Calculated properties

With HSE06 hybrid DFT, we obtain for conduction electrons in SmMgTl in P-62m, no. 189 a highest power factor normalised by the relaxation time at 300 K of 2.3 ×10¹⁰ W/(m K² s), a highest power factor normalised by the relaxation time at 600 K of 8.5 ×10¹⁰ W/(m K² s) and a highest power factor normalised by the relaxation time at 900 K of 15 ×10¹⁰ W/(m K² s).

Calculations on conduction electrons in ZnGaAlSe4 in I-4, no. 82 with HSE06 with spin–orbit coupling yield a highest power factor normalised by the relaxation time at 300 K of 3.5 ×10¹⁰ W/(m K² s), a highest power factor normalised by the relaxation time at 600 K of 13 ×10¹⁰ W/(m K² s) and a highest power factor normalised by the relaxation time at 900 K of 27 ×10¹⁰ W/(m K² s).

Calculations on conduction electrons in Ba3Se2S in Immm, no. 71 with r²SCAN with spin–orbit coupling yield a highest power factor normalised by the relaxation time at 300 K of 10 ×10¹⁰ W/(m K² s), a highest power factor normalised by the relaxation time at 600 K of 28 ×10¹⁰ W/(m K² s) and a highest power factor normalised by the relaxation time at 900 K of 49 ×10¹⁰ W/(m K² s).

Calculations on holes in α-Mg3Bi2 in P-3m1 with HSE06 with spin–orbit coupling yield a highest power factor normalised by the relaxation time at 300 K of 2.3 ×10¹⁰ W/(m K² s), a highest power factor normalised by the relaxation time at 600 K of 8.2 ×10¹⁰ W/(m K² s) and a highest power factor normalised by the relaxation time at 900 K of 15 ×10¹⁰ W/(m K² s).

Calculations on hole-type charge carriers in Sr5Mo2N7 in P-1, no. 2 with HSE06 with spin–orbit coupling (remark: The holes are so heavy that they may hop rather than move in bands, which the calculation assumes) yield a highest power factor normalised by the relaxation time at 300 K of 3.0 ×10¹⁰ W/(m K² s), a highest power factor normalised by the relaxation time at 600 K of 2.1 ×10¹⁰ W/(m K² s) and a highest power factor normalised by the relaxation time at 900 K of 1.5 ×10¹⁰ W/(m K² s).

Calculations on conduction electrons in KH3F4 in R-3c, no. 167 with r²SCAN with spin–orbit coupling yield a highest power factor normalised by the relaxation time at 300 K of 3.2 ×10¹⁰ W/(m K² s), a highest power factor normalised by the relaxation time at 600 K of 9.1 ×10¹⁰ W/(m K² s) and a highest power factor normalised by the relaxation time at 900 K of 16 ×10¹⁰ W/(m K² s).

Calculations on conduction electrons in YPO4·2H2O in C2/c, no. 15 with HSE06 with spin–orbit coupling yield a highest power factor normalised by the relaxation time at 300 K of 3.0 ×10¹⁰ W/(m K² s), a highest power factor normalised by the relaxation time at 600 K of 7.2 ×10¹⁰ W/(m K² s) and a highest power factor normalised by the relaxation time at 900 K of 11 ×10¹⁰ W/(m K² s).

With HSE06 with spin–orbit coupling, we obtain for hole-type charge carriers in Ca3In2As4 in Pnnm, no. 58 a highest power factor normalised by the relaxation time at 600 K with a Seebeck coefficient of magnitude no less than 100 microvolts per K of 7.1 ×10¹⁰ W/(m K² s) and a highest power factor normalised by the relaxation time at 900 K with a Seebeck coefficient of magnitude no less than 100 microvolts per K of 15 ×10¹⁰ W/(m K² s).

With r²SCAN with spin–orbit coupling, we obtain for conduction electrons in Mg2Ge3O8 in C2/m, no. 12 a highest power factor normalised by the relaxation time at 300 K of 2.5 ×10¹⁰ W/(m K² s), a highest power factor normalised by the relaxation time at 600 K of 6.8 ×10¹⁰ W/(m K² s) and a highest power factor normalised by the relaxation time at 900 K of 12 ×10¹⁰ W/(m K² s).

Calculations on conduction electrons in Cu2CdSiTeSe3 in Cm, no. 8 with HSE06 with spin–orbit coupling yield a highest power factor normalised by the relaxation time at 300 K with a Seebeck coefficient of magnitude no less than 100 microvolts per K of 1.5 ×10¹⁰ W/(m K² s), a highest power factor normalised by the relaxation time at 600 K with a Seebeck coefficient of magnitude no less than 100 microvolts per K of 5.3 ×10¹⁰ W/(m K² s) and a highest power factor normalised by the relaxation time at 900 K with a Seebeck coefficient of magnitude no less than 100 microvolts per K of 17 ×10¹⁰ W/(m K² s).

With r²SCAN with spin–orbit coupling, we obtain for hole-type charge carriers in CaSnF6 in Fm-3m, no. 225 (remark: The holes are so heavy that they may hop rather than move in bands, which the calculation assumes) a highest power factor normalised by the relaxation time at 300 K of 27 ×10¹⁰ W/(m K² s), a highest power factor normalised by the relaxation time at 600 K of 30 ×10¹⁰ W/(m K² s) and a highest power factor normalised by the relaxation time at 900 K of 29 ×10¹⁰ W/(m K² s).

Calculations on conduction electrons in KNa2BN2 in I4/mmm, no. 139 with r²SCAN with spin–orbit coupling yield a highest power factor normalised by the relaxation time at 300 K of 2.8 ×10¹⁰ W/(m K² s), a highest power factor normalised by the relaxation time at 600 K of 7.8 ×10¹⁰ W/(m K² s) and a highest power factor normalised by the relaxation time at 900 K of 14 ×10¹⁰ W/(m K² s).